Simulation summary

Calculations on Pt6ZnSb [P4/mmm] with PET-OMat-S (machine-learned potential) yield a unit cell volume (8 atoms) of 128.2 Å³ and a volume per atom of 16.03 Å³.
With PBEsol, we obtain for VMo2N3 [P63/mmc] a unit cell volume (Z = 2) of 111.8 Å³ and a volume per atom of 9.315 Å³.
Calculations on Al7MnO32W8 [#8] with r2SCAN+U yield a unit cell volume (Z = 2) of 961.9 Å³ and a volume per atom of 10.02 Å³.
With PBEsol, we obtain for PtY5Zn4 [#123] a unit cell volume (Z = 1) of 215.2 Å³ and a volume per atom of 21.52 Å³.
With rev-vdW-DF2, we obtain for germanium ditelluride [#14] a unit cell volume (Z = 4) of 380.9 Å³.
Calculations on β-NiZn [#221] with LDA yield a unit cell volume (Z = 1) of 22.09 Å³.
With GFN1-xTB (tight binding), we obtain for As2Ga2InP [#156] a unit cell volume of 290.1 Å³ and a number of atoms in the cell of 12.
With HSE06, we obtain for Ag2AuPt [#160] a unit cell volume (hexagonal axes) of 200.7 Å³ and a number of formula units Z of 3.
With r2SCAN, we obtain for gallium phosphide a unit cell volume (Z = 4) of 162.0 Å³.
With PET-OMat-S (machine-learned potential), we obtain for AsGa3InP3 [#160] a unit cell volume (hexagonal axes) of 550.3 Å³ and a number of formula units Z of 3.
With PBEsol, we obtain for ordered Ge0.25Si0.75O2 [#143] a unit cell volume (12 atoms) of 195.8 Å³.
Calculations on tetradymite-type Sb2SeTe2 with vdW-DF3-opt2 yield a unit cell volume (hexagonal axes, Z = 3) of 462.1 Å³.